First-principles data

* Hg2OBr (C2/c): r2SCAN+rVV10 cell volume V 681.3 Å³, number of formula units Z 8, volume per atom 21.29 Å³
* huntite-type ErFe3B4O12 (R32): r2SCAN+U cell volume V (hexagonal axes, 60 atoms) 594.6 Å³, volume per atom 9.910 Å³
* Zn4BeSe3Te2 (Imm2): DFT-LDA cell volume V 454.3 Å³, number of atoms in the cell 20, volume per atom 22.71 Å³
* rhombohedral Bi: DFT (PBEsol) cell volume V (hexagonal axes) 206.5 Å³, number of atoms in the cell 6
* HfSi2GeO8 (Cmm2): PET-OMat-S (machine-learned potential) cell volume V (Z = 2) 230.4 Å³
* Sr2ZnSeO6 (I4/m): r2SCAN meta-GGA cell volume V (20 atoms) 232.2 Å³
* ZnMg3O4 (Pm-3m): vdW-DF-cx cell volume V 77.71 Å³, number of formula units Z 1, volume per atom 9.714 Å³
* Zn3Zr2Ge (Pmm2): SevenNet-0 (machine-learned potential) cell volume V (Z = 1) 105.2 Å³
* Cu5Ca (P6/mmm): DFT (PBEsol) cell volume V 87.25 Å³, number of formula units Z 1
* Sn3Se2Te (Immm): PET-MAD-S 1.6 (machine-learned potential) cell volume V (Z = 2) 349.7 Å³
* GaBe2LiTe4 (I-42m): r2SCAN meta-GGA cell volume V 412.8 Å³, number of atoms in the cell 16
* MnF2 (Pca2_1): r2SCAN+U cell volume V (Z = 4) 141.8 Å³, volume per atom 11.82 Å³
* Ni9PtPd2 (P4/mmm): DFT (PBEsol) cell volume V (12 atoms) 138.9 Å³, volume per atom 11.58 Å³
* TaAlCaSrO6 (F-43m): PET-OMat-S (machine-learned potential) cell volume V 475.3 Å³, number of atoms in the cell 40
* ZrPtSSe3 (Pm): rVV10 cell volume V (Z = 1) 138.6 Å³, volume per atom 23.10 Å³
* Y2TeSe2 (Immm): r2SCAN+rVV10 cell volume V 316.5 Å³, number of atoms in the cell 10
* Ti2CN (Imma): DFT (PBEsol) cell volume V (Z = 8) 306.6 Å³
* InBAl2As4 (Pm): PET-OMat-S+D3(BJ) (machine-learned potential) cell volume V (Z = 1) 171.6 Å³
* ZnNi4Yb (F-43m): MACE-MPA-0 (machine-learned potential) cell volume V 319.0 Å³, number of atoms in the cell 24
* MgTe (F-43m): DFT (PBE) cell volume V (Z = 4) 275.8 Å³
* PdBa4H2F6 (I4/mmm): r2SCAN meta-GGA cell volume V 500.0 Å³, number of atoms in the cell 26
* InK3As2 (Ibam): r2SCAN+rVV10 cell volume V 790.1 Å³, number of formula units Z 4
* Ag3Ni (C2/m): PET-OMat-S (machine-learned potential) cell volume V (Z = 2) 127.9 Å³
* Al2MoTa2W3 (Pm): PET-OMat-S (machine-learned potential) cell volume V 130.0 Å³, number of formula units Z 1
* BP (P-6m2): r2SCAN+rVV10 cell volume V (Z = 2) 65.41 Å³
* chalcopyrite InLiTe2: DFT-LDA cell volume V (16 atoms) 495.9 Å³
* MoNbS2Se2 (P-6m2): PBE+D3(BJ) cell volume V 114.5 Å³, number of atoms in the cell 6
* In6GaSb7 (R3m): DFT (PBEsol) cell volume V (hexagonal axes, Z = 3) 1418 Å³
* Ga2Cu2SeS3 (C2): HSE06 hybrid DFT cell volume V 315.2 Å³, number of formula units Z 2, volume per atom 19.70 Å³
* Ni3CuSe6 (R3): r2SCAN meta-GGA cell volume V (hexagonal axes, Z = 3) 530.4 Å³, volume per atom 17.68 Å³
* Cu5BeTe8Cl8 (Ibam): optB86b-vdW cell volume V 2224 Å³, number of formula units Z 4
* ordered SrZr0.5Ti0.5O3 (P4/mbm): MACE-MPA-0 (machine-learned potential) cell volume V (20 atoms) 265.6 Å³